| Crystal | Symmetry | Theory | Wavelength (dip in reflectance) [nm] | Reflectance (dip in reflectance) [%] |
|---|---|---|---|---|
| Ca-Rh-Ir-Ga compound CaRh2IrGa4 | R-3m | r²SCAN | 420 | 41 |
| Mg-Ag-Ga compound MgAg2Ga | P6_3/mmc | r²SCAN | 480 | 57 |
| zirconium nickel germanide (ZrNi2Ge2) | P4/nmm | r²SCAN | 520 | 47 |
| Sr-Ga-Al compound SrGaAl3 | I4mm | r²SCAN | 720 | 50 |
| Y-Ru-Rh compound Y2RuRh | Fm-3m | r²SCAN | 420 | 35 |
| rubidium cerium oxide (Rb5CeO4) | Cmmm | r2SCAN+rVV10 | 700 | 2 |
| La-Ag-Au compound La5Ag4Au | P4/mmm | r²SCAN | 610 | 51 |
| La2IrAg | P21/m | r²SCAN | 720 | 46 |
| V-Mn-Ga compound VMn2Ga5 | I4/mmm | r²SCAN | 420 | 48 |
| calcium silicide (Ca3Si4) | Immm | r²SCAN | 620 | 25 |
| barium hafnium nitride (BaHf2N3) | Immm | r²SCAN | 510 | 17 |
| RuRhP | Pnma | r²SCAN | 630 | 46 |
| Mg-Ag-In compound Mg8Ag6In | R-3 | r²SCAN | 480 | 62 |
| Mg-Ag-Al compound MgAgAl | Pnma | r²SCAN | 680 | 57 |
| Ti-Ir-Pd-Al compound TiIrPdAl | I-4m2 | r²SCAN | 520 | 50 |
| Sc5CS4 | I4/mmm | r²SCAN | 450 | 20 |
| calcium platinum silicide (Ca3Pt2Si4) | C2/m | r²SCAN | 440 | 36 |
| Sr-Ni-Rh-Al compound SrNiRhAl5 | Imm2 | r²SCAN | 400 | 43 |
| Cs2HgOH | P2_1/m | r2SCAN+rVV10 | 470 | 4 |
| Sc4Rh3Pd | R-3m | r²SCAN | 430 | 28 |
| AuGeS | Amm2 | r²SCAN | 620 | 23 |
| V-Cu-Zn compound V2CuZn | Pmma | r²SCAN | 580 | 52 |
| Y3AgAu2Zn2In | Amm2 | r²SCAN | 420 | 46 |
| CrSi2-type vanadium digermanide | - | r²SCAN | 430 | 48 |
| La-Ir-Al compound La2Ir2Al | C2/c | r²SCAN | 540 | 47 |
| B2 YIr | Pm-3m | r²SCAN | 470 | 27 |
| BaPd2GeSb | P4/nmm | r²SCAN | 460 | 21 |
| zirconium gold nitride (Zr3AuN) | Pm-3m | r²SCAN | 460 | 53 |
| erbium rhodium silicide (ErRh3Si2) | P6/mmm | r²SCAN | 420 | 36 |
| Pt2In3 | P-3m1 | r²SCAN | 490 | 51 |
| TaAlB | Cmcm | r²SCAN | 720 | 37 |
| SrCaPdSi3 | Fmmm | r²SCAN | 540 | 36 |